Computed values

As measured, Ba3Al2N4 (orthorhombic, Pnna) has a density of 5.457 g/cm³ (single crystal, calculated from lattice parameters).
Task: estimate the r²SCAN result for Ba3Al2N4 (space group C2/c).
Answer: energy above hull 91 meV/atom, cohesive energy 4.64 eV/atom and density 5.51 g/cm³

Q: What does r2SCAN+rVV10 give for Be(NH3)2Cl2 (space group P21/c)?
A: The energy above hull is 0.0 meV/atom, the cohesive energy is 3.64 eV/atom and the density is 1.55 g/cm³.

Task: estimate the r2SCAN+rVV10 result for C10H13N5OS (space group C2).
Answer: energy above hull 241 meV/atom, cohesive energy 4.65 eV/atom and density 1.54 g/cm³

Task: estimate the r2SCAN+rVV10 result for Fr2AgAmBr6 (space group Fm-3m).
Answer: energy above hull 0.0 meV/atom, density 5.88 g/cm³ and formation energy with spin-orbit coupling -1.680 eV/atom

Task: estimate the r2SCAN+rVV10 result for BaAs2S4 (space group P1).
Answer: energy above hull 67 meV/atom, cohesive energy 3.79 eV/atom and density 3.64 g/cm³

Task: estimate the r2SCAN+U+rVV10 result for YCu2Cl6 (yttrium copper chloride) (space group P-1).
Answer: energy above hull 63 meV/atom and density 3.25 g/cm³

In the lab, ZnFe2(SO4)4·14H2O (P-1) shows a density of 2.206 g/cm³ (lishizhenite).
Task: estimate the r2SCAN+U+rVV10 result for lishizhenite (ZnFe2(SO4)4·14H2O).
Answer: energy above hull 1 meV/atom and density 2.32 g/cm³

Q: What does r2SCAN+rVV10 give for C2H10Cl2N2 (space group P21/c)?
A: The energy above hull is 80 meV/atom, the cohesive energy is 3.68 eV/atom and the density is 1.51 g/cm³.